First-principles data

formula	symmetry	functional	remark	result
NaAlGe	P4/nmm	r2SCAN	-	magnetic moment 0.00 μB per formula unit
Ni18ZnGa11Al6	Pm	r2SCAN	-	total magnetic moment 0.00 μB per formula unit
Ni7Ag	Fm-3m	r²SCAN-L	another spin order may be lower	total spin moment per formula unit 4.03 μB
Zr12Au4C9Bi6	P-3	r2SCAN	-	magnetic moment per formula unit 0.00 μB
Mn4Co2Po	Cmcm	r2SCAN	-	net moment m per formula unit 0.00 Bohr magnetons
LaPa15N16	Im-3m	r2SCAN	-	magnetic moment 0.00 μB/formula unit
SrSm3Mn4O12	Pm	r2SCAN	4f moments left out	net moment 15.0 μB/formula unit
BaRh5Ge2Sb	Cmcm	r2SCAN	-	total spin moment 0.00 μB per formula unit
SrGeOSe2	P212121	r2SCAN	-	net moment per formula unit 0.00 μB
OsCu72Si23	P-6m2	r2SCAN	-	net moment per formula unit 0.00 μB
Ta4NiAs	P4/mcc	PBE	-	total magnetic moment 0.10 μB/formula unit
Ti2Co2SnSb	I-42d	PBE	-	net moment m per formula unit 0.00 Bohr magnetons
HoSI	Pmmn	vdW-DF-cx	4f moments left out	total magnetic moment per formula unit 0.00 μB
Cr8Rh	I4/mmm	r2SCAN	-	net moment 0.00 μB/formula unit
Ho5InTe4	I4/m	r²SCAN+rVV10	4f moments left out	total spin moment 0.00 μB/formula unit
CdZnI4	P-3m1	r²SCAN+rVV10	-	magnetic moment 0.00 μB per formula unit
InGaSb2	I-42d	r2SCAN	-	total magnetic moment per formula unit 0.00 μB
Na2PdAs	Cmcm	r²SCAN+rVV10	-	magnetic moment 0.00 μB/formula unit
Ba2RuNbO6	P4/mmm	r2SCAN	another spin order may be lower	magnetic moment 1.21 μB/formula unit
RbK3Te4	P-6m2	r2SCAN	-	magnetic moment 0.00 μB/formula unit
Li2(B2H7)(BH4)	Cmmm	r2SCAN	-	net magnetic moment 0.00 μB per formula unit
Pt3Ni3Zn2	Pmmm	optB86b-vdW+SOC	another spin order may be lower	total magnetic moment per formula unit 1.46 μB
BiPt2Te3	P3m1	r²SCAN+rVV10	-	magnetic moment 0.00 μB per formula unit
NbCrPt6	P4/mmm	r2SCAN	-	magnetic moment 3.64 μB/formula unit